Calculated properties

Gd2Au (Pnma) by r2SCAN => E_hull 0.0 meV per atom, cohesive energy 4.44 eV atom⁻¹, D(EF) 0.74 per eV per atom, bare electronic specific heat coefficient γ 5.25 mJ/(mol K²), mass density 10.46 g/cm^3, ΔHf (incl. SOC) -0.650 eV atom⁻¹
Ge11Ni18Sc6 (Immm, #71) by r2SCAN => E_hull 0.0 meV per atom, cohesive energy 4.88 eV atom⁻¹, D(EF) 0.45 per eV per atom, bare electronic specific heat coefficient γ 36.8 mJ/(mol K²), mass density 7.67 g/cm^3
AgAuCs2 (Amm2, #38) by r2SCAN => E_hull 24 meV per atom, cohesive energy 2.08 eV atom⁻¹, D(EF) 0.05 per eV per atom, bare electronic specific heat coefficient γ 0.44 mJ/(mol K²), mass density 5.64 g/cm^3, ΔHf (incl. SOC) -0.146 eV atom⁻¹
CrGa2MgRh4 (P4/mmm, #123) by r2SCAN => E_hull 0.0 meV per atom, cohesive energy 4.71 eV atom⁻¹, D(EF) 0.50 per eV per atom, bare electronic specific heat coefficient γ 9.36 mJ/(mol K²), mass density 9.51 g/cm^3
CuNb2Ti (P4mm, #99) by r2SCAN => E_hull 103 meV per atom, cohesive energy 5.33 eV atom⁻¹, D(EF) 0.91 per eV per atom, bare electronic specific heat coefficient γ 8.56 mJ/(mol K²), mass density 7.63 g/cm^3
As4Au3MgSr2 (P-4m2, #115) by r2SCAN => E_hull 107 meV per atom, cohesive energy 3.39 eV atom⁻¹, D(EF) 0.14 per eV per atom, bare electronic specific heat coefficient γ 3.4 mJ/(mol K²), mass density 8.09 g/cm^3, ΔHf (incl. SOC) -0.689 eV atom⁻¹
InRhSc4 (F-43m, #216) by r2SCAN => E_hull 21 meV per atom, cohesive energy 4.59 eV atom⁻¹, D(EF) 0.53 per eV per atom, bare electronic specific heat coefficient γ 7.56 mJ/(mol K²), mass density 5.06 g/cm^3
Cu2Si4Sr3 (C2/m, #12) by r2SCAN => E_hull 17 meV per atom, cohesive energy 4.03 eV atom⁻¹, D(EF) 0.41 per eV per atom, bare electronic specific heat coefficient γ 8.73 mJ/(mol K²), mass density 4.10 g/cm^3
Ni4P2Y (R-3m, #166) by r2SCAN => E_hull 80 meV per atom, cohesive energy 5.00 eV atom⁻¹, D(EF) 0.60 per eV per atom, bare electronic specific heat coefficient γ 9.94 mJ/(mol K²), mass density 6.94 g/cm^3
CuHf (P4mm, #99) by r2SCAN => E_hull 44 meV per atom, cohesive energy 5.26 eV atom⁻¹, D(EF) 0.58 per eV per atom, bare electronic specific heat coefficient γ 2.74 mJ/(mol K²), mass density 12.01 g/cm^3, ΔHf (incl. SOC) -0.136 eV atom⁻¹
As2GeTe3Y6 (C2/m, #12) by r2SCAN+rVV10 => E_hull 4 meV per atom, cohesive energy 5.32 eV atom⁻¹, D(EF) 0.33 per eV per atom, bare electronic specific heat coefficient γ 9.4 mJ/(mol K²), mass density 5.86 g/cm^3, ΔHf (incl. SOC) -1.668 eV atom⁻¹
Rh4TaZn3 (P4/mmm, #123) by r2SCAN => E_hull 0.0 meV per atom, cohesive energy 4.90 eV atom⁻¹, D(EF) 0.20 per eV per atom, bare electronic specific heat coefficient γ 3.76 mJ/(mol K²), mass density 11.8 g/cm^3, ΔHf (incl. SOC) -0.637 eV atom⁻¹
La3RhGa (C2/m) by r2SCAN => E_hull 62 meV per atom, cohesive energy 4.60 eV atom⁻¹, D(EF) 0.75 per eV per atom, bare electronic specific heat coefficient γ 8.85 mJ/(mol K²), mass density 6.91 g/cm^3
AlCoNiTi (F-43m, #216) by r2SCAN => E_hull 0.0 meV per atom, cohesive energy 5.04 eV atom⁻¹, D(EF) 0.21 per eV per atom, bare electronic specific heat coefficient γ 2.00 mJ/(mol K²), mass density 6.37 g/cm^3
Cu2Ga5Mg5 (C2/m, #12) by r2SCAN => E_hull 62 meV per atom, cohesive energy 2.68 eV atom⁻¹, D(EF) 0.30 per eV per atom, bare electronic specific heat coefficient γ 8.4 mJ/(mol K²), mass density 4.70 g/cm^3
BaBi3 (C2/m, #12) by r2SCAN+rVV10 => E_hull 20 meV per atom, cohesive energy 3.06 eV atom⁻¹, D(EF) 0.22 per eV per atom, bare electronic specific heat coefficient γ 2.04 mJ/(mol K²), mass density 8.52 g/cm^3, ΔHf (incl. SOC) -0.601 eV atom⁻¹